Simulation summary

We ran r2SCAN on ordered BaIn0.75Ga0.25 (space group Pmm2, #25) and found that its ΔE_hull is 41 meV atom⁻¹, its cohesive energy (E_coh) is 2.79 eV atom⁻¹, its DOS at the Fermi level is 0.31 per eV per atom, its γ_band is 1.46 mJ/(mol K²) and its mass per unit volume is 4.99 g/cm3.
We ran r2SCAN+rVV10 on Sc2YSb3 (space group I4/mmm, #139) and found that its ΔE_hull is 26 meV atom⁻¹, its cohesive energy (E_coh) is 4.72 eV atom⁻¹, its DOS at the Fermi level is 0.14 per eV per atom, its γ_band is 1.92 mJ/(mol K²), its mass per unit volume is 5.64 g/cm3 and its ΔEf with SOC is -1.198 eV atom⁻¹.
We ran r2SCAN on C16 RhZr2 and found that its ΔE_hull is 7 meV atom⁻¹, its cohesive energy (E_coh) is 6.19 eV atom⁻¹, its DOS at the Fermi level is 1.35 per eV per atom, its γ_band is 9.54 mJ/(mol K²) and its mass per unit volume is 7.95 g/cm3.
We ran r2SCAN on Fe9NbTa2 (space group R-3m, #166) and found that its ΔE_hull is 85 meV atom⁻¹, its cohesive energy (E_coh) is 5.33 eV atom⁻¹, its DOS at the Fermi level is 0.70 per eV per atom, its γ_band is 19.8 mJ/(mol K²), its mass per unit volume is 10.08 g/cm3 and its ΔEf with SOC is 0.030 eV atom⁻¹.
We ran r2SCAN+U on PtMnNi2O8 (space group P2/m, #10) and found that its ΔE_hull is 123 meV atom⁻¹, its DOS at the Fermi level is 0.28 per eV per atom, its γ_band is 7.9 mJ/(mol K²), its mass per unit volume is 7.14 g/cm3 and its ΔEf with SOC is -0.964 eV atom⁻¹.
When Pt6Ni2LaCaB2 (space group Cmmm, #65) is calculated with r2SCAN, the ΔE_hull is 40 meV atom⁻¹, the cohesive energy (E_coh) is 5.89 eV atom⁻¹, the DOS at the Fermi level is 0.46 per eV per atom, the γ_band is 13.0 mJ/(mol K²), the mass per unit volume is 13.28 g/cm3 and the ΔEf with SOC is -0.721 eV atom⁻¹.
When K2(HCO3)F·H2O (space group P21/m) is calculated with r2SCAN, the phonon entropy at 50 K is 25 J/(mol K), the phonon entropy at 100 K is 78 J/(mol K), the phonon entropy at 200 K is 163 J/(mol K), the phonon entropy at 298 K is 224 J/(mol K), the phonon entropy at 600 K is 355 J/(mol K) and the phonon entropy at 1000 K is 469 J/(mol K).
We ran r2SCAN+rVV10 on C5H7CdCl2N3O3 (space group P-1) and found that its phonon entropy at 50 K is 40 J/(mol K), its phonon entropy at 100 K is 105 J/(mol K), its phonon entropy at 200 K is 216 J/(mol K), its phonon entropy at 298 K is 307 J/(mol K), its phonon entropy at 600 K is 519 J/(mol K) and its phonon entropy at 1000 K is 722 J/(mol K).
When SnAlFe (space group I4mm, #107) is calculated with PBEsol+DMFT, the γel is 33.36 mJ/(mol K²).
We ran r2SCAN on V10Fe (space group C2/m) and found that its ΔE_hull is 5 meV atom⁻¹, its cohesive energy (E_coh) is 4.70 eV atom⁻¹, its DOS at the Fermi level is 1.12 per eV per atom, its γ_band is 29.1 mJ/(mol K²) and its mass per unit volume is 6.55 g/cm3.
We ran r2SCAN on RuNiSi2 (space group P21, #4) and found that its ΔE_hull is 0.0 meV atom⁻¹, its cohesive energy (E_coh) is 5.66 eV atom⁻¹, its DOS at the Fermi level is 0.10 per eV per atom, its γ_band is 1.00 mJ/(mol K²) and its mass per unit volume is 7.47 g/cm3.
We ran r2SCAN on Ti2Sc4Ge3N3 (space group C2/c, #15) and found that its ΔE_hull is 66 meV atom⁻¹, its cohesive energy (E_coh) is 5.69 eV atom⁻¹, its DOS at the Fermi level is 0.31 per eV per atom, its γ_band is 8.6 mJ/(mol K²) and its mass per unit volume is 5.14 g/cm3.
We ran r2SCAN on AgLaCa (space group P-62m, #189) and found that its ΔE_hull is 85 meV atom⁻¹, its cohesive energy (E_coh) is 3.09 eV atom⁻¹, its DOS at the Fermi level is 1.02 per eV per atom, its γ_band is 7.20 mJ/(mol K²) and its mass per unit volume is 5.09 g/cm3.
We ran r2SCAN on InSrGe (space group C2/m, #12) and found that its ΔE_hull is 29 meV atom⁻¹, its cohesive energy (E_coh) is 3.26 eV atom⁻¹, its DOS at the Fermi level is 0.19 per eV per atom, its γ_band is 1.32 mJ/(mol K²) and its mass per unit volume is 5.60 g/cm3.
We ran r2SCAN+rVV10 on LaCsS2 (space group R-3m, #166) and found that its phonon entropy at 50 K is 25.2 J/(mol K), its phonon entropy at 100 K is 63.6 J/(mol K), its phonon entropy at 200 K is 120.4 J/(mol K), its phonon entropy at 298 K is 157.6 J/(mol K), its phonon entropy at 600 K is 225.6 J/(mol K) and its phonon entropy at 1000 K is 276.0 J/(mol K).
We ran PBEsol+DMFT on ordered Ta2W0.5Mo0.5Pt (space group Amm2, #38) and found that its γel is 7.044 mJ/(mol K²).